| Formula | Symmetry | Case | measured | Theory | Remark | Formation enthalpy [eV atom⁻¹] |
|---|---|---|---|---|---|---|
| Fe4Pt3 | I4/mmm | - | - | GGA-PBEsol | - | -0.14 |
| PbS | No. 139 | - | PbS (Fm-3m): formation enthalpy -100.4 kJ/mol (298 K) | PET-MAD-S 1.6 (machine-learned potential) | doubtful: it includes the strain energy of another functional's geometry | -0.65 |
| RbLaTl2Br6 | R3 | - | - | r²SCAN | - | -1.81 |
| diopside (CaMgO₆Si₂) | No. 15 | - | formation enthalpy -3198.6 kJ/mol (diopside, 298 K, converted from high-temperature calorimetric value, calorimetry) | revPBE+D3 | - | -2.94 |
| Sc₃Si₅ | No. 189 | - | Sc3Si5 (AlB2 type, P6/mmm): formation enthalpy -569 kJ/mol (298 K) | r²SCAN | - | -0.63 |
| Cd₃MnTe₄ | No. 25 | - | - | r²SCAN | - | -0.57 |
| Eu₂FHLi₂Te₂ | No. 11 | 2/2 SL | - | SevenNet-0 (machine-learned potential) | - | -1.67 |
| As₂BIn₃N₂ | No. 8 | - | - | r²SCAN | - | -0.04 |
| Co₄InU | No. 216 | - | - | r²SCAN | doubtful | -0.04 |
| CoRhScSn | No. 216 | - | - | r²SCAN | - | -0.67 |
| BeO₂ | No. 205 | - | - | MACE-MPA-0 (machine-learned potential) | - | -1.34 |
| Ga₂In₃Sn₃ | No. 71 | - | - | r²SCAN | - | 0.13 |
| CoSc₄Zr | No. 12 | - | - | r²SCAN | - | -0.06 |
| F₂SeTh | No. 59 | - | - | SevenNet-0+D3(BJ) (machine-learned potential) | - | -3.21 |
| Fe₄KRbSe₄ | No. 129 | 2/2 SL | - | r²SCAN | doubtful: it includes the strain energy of another functional's geometry | -0.63 |
| HfZrSe2Te2 | Pm | - | - | optB88-vdW | - | -1.23 |